Task: estimate the r2SCAN result for YPdGe3 [P2/m].
Answer: interband imaginary permittivity ε″ at 0.5 eV 48, interband imaginary permittivity ε″ at 0.75 eV 39, interband imaginary permittivity ε″ at 1 eV 32, interband imaginary permittivity ε″ at 1.25 eV 23, interband imaginary permittivity ε″ at 1.5 eV 20 and interband imaginary permittivity ε″ at 2 eV 20

Task: estimate the r2SCAN+U result for F10Mn4Zn [R-3m] (remark: has imaginary modes).
Answer: phonon ω_min (imaginary modes negative) -118 cm^-1, phonon cut-off frequency ν_max 447 cm^-1 and highest Γ-point LO phonon wavenumber 438 cm^-1

Task: estimate the r2SCAN result for GeInS5Ta(1-11) [P-1] (S termination above 2 S, from the bulk band edges).
Answer: surface ionisation energy 5.8 eV

Task: estimate the r2SCAN result for K3PuO4(OH)2·2H2O [P21/c].
Answer: minimum oxygen–hydrogen bond distance d_min 0.97 angstrom, minimum plutonium–oxygen bond distance d_min 1.86 angstrom and minimum potassium–oxygen bond distance d_min 2.70 angstrom

Task: estimate the r2SCAN with HSE06 band edges result for a W-on-Tm antisite in AcO6TmW [P312] (remark: further charges may be stable).
Answer: number of unpaired electrons outside 4f shells in charge state +3 0.00, number of unpaired electrons outside 4f shells in charge state +2 1, number of unpaired electrons outside 4f shells in charge state +1 0.00, number of unpaired electrons outside 4f shells in charge state 0 1 and number of unpaired electrons outside 4f shells in charge state -2 1

Q: What does HSE06 give for Eu [Im-3m]?
A: The isotropic modulus of rigidity is 9.25 GPa, the Young's modulus of a randomly oriented polycrystal is 22.2 GPa and the effective isotropic Poisson ratio is 0.201.
In the lab, Eu (bcc, Im-3m) shows a shear modulus of 7.9 GPa (300 K), a Young's modulus of 18.2 GPa and a Poisson's ratio of 0.152.

Q: What does r2SCAN+U give for Ni2GaO4 [Fd-3m]?
A: The Fermi-level DOS projected onto Ni 3d orbitals (per eV per Ni atom) is 0.38, the Fermi-level DOS projected onto Ga 4s orbitals (per eV per Ga atom) is 0.002, the Fermi-level DOS projected onto Ga 4p orbitals (per eV per Ga atom) is 0.009 and the Fermi-level DOS projected onto O 2p orbitals (per eV per O atom) is 0.47.

Task: estimate the r2SCAN shifted to the HSE06 gap result for Ga2O4Pb [Ama2].
Answer: direct absorption edge (α = 1 μm⁻¹) 4.80 eV, calculated absorption onset energy minus bandgap 0.02 eV, direct absorption edge (α = 10 μm⁻¹) 5.00 eV, absorption coefficient at 589 nm from direct transitions 0.00 per μm and ideal solar cell efficiency η (thickness L = 0.5 μm, direct absorption) 0.0 %

Task: estimate the r2SCAN result for Zr2NbC2 [C2/c].
Answer: E_f -0.8 eV/atom

Q: What does r2SCAN give for AgLi2Sn [F-43m]?
A: The calculated band gap with SOC is 0.00 eV.

Q: What does PBE0 give for F substituting for O next to B substituting for Be in wurtzite BeO (remark: B_Be–F_O(-3) can rearrange into a lower defect; B_Be–F_O can rearrange into a lower defect)?
A: The pair binding energy (energy released on pairing) for B(Be)′′ + F(O)′ -> (B(Be)-F(O))′′′ is 2.76 eV.

Q: What does r2SCAN+rVV10 give for AsClF2 [Ama2]?
A: The volume is 20 Å³ per atom.

Task: estimate the r2SCAN result for L12 MnPt3 [Pm-3m].
Answer: average formation energy E_f for a vacancy set 1.57 eV

Q: What does r2SCAN give for AlLa4O20Ta4TiTl(001) [P-1]?
A: The surface energy σ is 0.1 J m-2.

Task: estimate the r2SCAN result for Al12Eu2Mn5 [R-3m].
Answer: elastic constant C11 159 GPa, elastic constant C12 46.8 GPa, elastic constant C13 36.9 GPa, elastic constant C33 171 GPa, elastic constant C44 63.6 GPa and elastic constant C14 0.5 GPa

Q: What does r2SCAN+rVV10 give for As2Ba6BiBr3 [C2/m]?
A: The mean atoms-in-molecules (AIM) basin volume for Ba is 30.8 Å³, the mean atoms-in-molecules (AIM) basin volume for Bi is 58.4 Å³, the mean atoms-in-molecules (AIM) basin volume for As is 48.5 Å³ and the mean atoms-in-molecules (AIM) basin volume for Br is 44.8 Å³.